Computed values

r2SCAN+rVV10 shifted to the HSE06 gap predicts that Na2TlNbSe4 in Fmm2 has a calculated optical absorption onset relative to Eg of 0.05 eV, a photon energy at which the direct absorption coefficient reaches 10 μm⁻¹ of 2.42 eV, a direct-transition absorption coefficient α(589 nm) of 0.00 per μm and a photovoltaic efficiency limit of a 0.5 μm film from direct optical transitions of 17.8 %. r2SCAN+U shifted to the HSE06 gap gives MgCoO₃ in Pnma, #62 a calculated optical absorption onset relative to Eg of 0.39 eV, a photon energy at which the direct absorption coefficient reaches 10 μm⁻¹ of 1.87 eV, a direct-transition absorption coefficient α(589 nm) of 26 per μm and a photovoltaic efficiency limit of a 0.5 μm film from direct optical transitions of 21.4 %. r2SCAN+rVV10 shifted to the HSE06 gap predicts that Rb₂Y₂PaTe₆ in C2/m, #12 has a calculated optical absorption onset relative to Eg of 0.24 eV, a photon energy at which the direct absorption coefficient reaches 10 μm⁻¹ of 3.77 eV, a direct-transition absorption coefficient α(589 nm) of 0.00 per μm and a photovoltaic efficiency limit of a 0.5 μm film from direct optical transitions of 9.6 %. r2SCAN+rVV10 shifted to the HSE06 gap gives C₁₈H₁₀F₂N₂O₄ in P1̄, #2 a calculated optical absorption onset relative to Eg of 0.12 eV, a photon energy at which the direct absorption coefficient reaches 10 μm⁻¹ of 2.70 eV, a direct-transition absorption coefficient α(589 nm) of 0.00 per μm and a photovoltaic efficiency limit of a 0.5 μm film from direct optical transitions of 15.7 %. r2SCAN+U shifted to the HSE06 gap gives CrTiIrO₆ in P4₂nm, #102 a calculated optical absorption onset relative to Eg of 0.11 eV, a photon energy at which the direct absorption coefficient reaches 10 μm⁻¹ of 1.03 eV, a direct-transition absorption coefficient α(589 nm) of 43 per μm and a photovoltaic efficiency limit of a 0.5 μm film from direct optical transitions of 26.0 %. r2SCAN+rVV10 shifted to the HSE06 gap predicts that RbAg2PSe4 in I222 has a calculated optical absorption onset relative to Eg of 1.19 eV, a photon energy at which the direct absorption coefficient reaches 10 μm⁻¹ of 3.01 eV, a direct-transition absorption coefficient α(589 nm) of 0.28 per μm and a photovoltaic efficiency limit of a 0.5 μm film from direct optical transitions of 9.2 %. r2SCAN+U shifted to the HSE06 gap gives Gd5Mo2O12 in P1 a calculated optical absorption onset relative to Eg of 0.18 eV, a photon energy at which the direct absorption coefficient reaches 10 μm⁻¹ of 3.48 eV, a direct-transition absorption coefficient α(589 nm) of 0.00 per μm and a photovoltaic efficiency limit of a 0.5 μm film from direct optical transitions of 12.1 %. r2SCAN+U shifted to the HSE06 gap gives Sr₃TiMo₂O₉ in C2, #5 a calculated optical absorption onset relative to Eg of 0.39 eV, a photon energy at which the direct absorption coefficient reaches 10 μm⁻¹ of 1.66 eV and a photovoltaic efficiency limit of a 0.5 μm film from direct optical transitions of 22.1 %. r2SCAN+rVV10 shifted to the HSE06 gap gives Li₂PbPuCl₈ in P1̄, #2 a calculated optical absorption onset relative to Eg of 0.43 eV, a photon energy at which the direct absorption coefficient reaches 10 μm⁻¹ of 4.92 eV, a direct-transition absorption coefficient α(589 nm) of 0.84 per μm and a photovoltaic efficiency limit of a 0.5 μm film from direct optical transitions of 15.6 %. r2SCAN+U shifted to the HSE06 gap gives ZnNi₂O₄ in I4₁/a, #88 a calculated optical absorption onset relative to Eg of 0.42 eV, a photon energy at which the direct absorption coefficient reaches 10 μm⁻¹ of 2.20 eV, a direct-transition absorption coefficient α(589 nm) of 0.00 per μm and a photovoltaic efficiency limit of a 0.5 μm film from direct optical transitions of 15.2 %. r2SCAN shifted to the HSE06 gap predicts that Nd₄Re₂O₁₁ in P4₂/n, #86 (remark: 4f levels left out) has a calculated optical absorption onset relative to Eg of 0.04 eV, a photon energy at which the direct absorption coefficient reaches 10 μm⁻¹ of 2.63 eV, a direct-transition absorption coefficient α(589 nm) of 4.8 per μm and a photovoltaic efficiency limit of a 0.5 μm film from direct optical transitions of 23.8 %. r2SCAN shifted to the HSE06 gap predicts that BaInSiH in P3m1 has a calculated optical absorption onset relative to Eg of 0.46 eV, a photon energy at which the direct absorption coefficient reaches 10 μm⁻¹ of 1.66 eV, a direct-transition absorption coefficient α(589 nm) of 30 per μm and a photovoltaic efficiency limit of a 0.5 μm film from direct optical transitions of 19.6 %. r2SCAN shifted to the HSE06 gap + spin-orbit coupling gives Ra₂ZnBi₂ in Ibam, #72 a calculated optical absorption onset relative to Eg of 0.07 eV, a photon energy at which the direct absorption coefficient reaches 10 μm⁻¹ of 1.09 eV, a direct-transition absorption coefficient α(589 nm) of 36 per μm and a photovoltaic efficiency limit of a 0.5 μm film from direct optical transitions of 1.2 %. r2SCAN+rVV10 shifted to the HSE06 gap gives La₂GeBr₂ in R3̄m, #166 a calculated optical absorption onset relative to Eg of 0.13 eV, a photon energy at which the direct absorption coefficient reaches 10 μm⁻¹ of 0.89 eV, a direct-transition absorption coefficient α(589 nm) of 22 per μm and a photovoltaic efficiency limit of a 0.5 μm film from direct optical transitions of 21.5 %. r2SCAN+U+rVV10 shifted to the HSE06 gap predicts that MoCl4 in P-31m has a calculated optical absorption onset relative to Eg of 0.23 eV, a photon energy at which the direct absorption coefficient reaches 10 μm⁻¹ of 2.71 eV, a direct-transition absorption coefficient α(589 nm) of 3.2 per μm and a photovoltaic efficiency limit of a 0.5 μm film from direct optical transitions of 23.3 %. r2SCAN+U shifted to the HSE06 gap gives Sr3LaCo2Ta2O12 in Pm a calculated optical absorption onset relative to Eg of 0.41 eV, a photon energy at which the direct absorption coefficient reaches 10 μm⁻¹ of 3.39 eV, a direct-transition absorption coefficient α(589 nm) of 0.052 per μm and a photovoltaic efficiency limit of a 0.5 μm film from direct optical transitions of 12.7 %.